Formula	Space group	Method	Remark	Result
LaPuBr6	P-3	PBEsol	another spin order may be lower	net magnetic moment 5.00 μB per formula unit
wurtzite MgS	P6_3mc	PBE	-	total spin moment 0.00 μB per formula unit
Rh3Co5	P2/m	r²SCAN	another spin order may be lower	magnetic moment 12.43 μB/formula unit
Li3VTe4	Pm-3m	LAK	another spin order may be lower	magnetic moment 4.51 μB per formula unit
SrZnI4	I4_1/a	HSEsol	-	magnetic moment 0.00 μB/formula unit
Ni3Ir2Cu2Pb	P4/nmm	r²SCAN	the magnetic order is undecided	total magnetic moment 0.00 μB per formula unit
KCu3Ni3Ga(P2O7)4	P2	r2SCAN+U	-	net moment per formula unit 1.00 μB
Ti2FePd9	P4/mmm	HSE12s	other calculations of this phase find no net moment	net magnetic moment 4.72 μB per formula unit
Bi6FeTi4O18	Fmm2	r2SCAN+U	-	net moment 0.00 μB/formula unit
LaYTa2(PO4)4(SO4)2	P1	HSE06	-	magnetic moment per formula unit 0.00 μB
BaSrW2O2N4	Pc	r2SCANh	-	magnetic moment 0.00 μB per formula unit
AcAu3Ge	I4mm	r²SCAN	-	total magnetic moment per formula unit 0.00 μB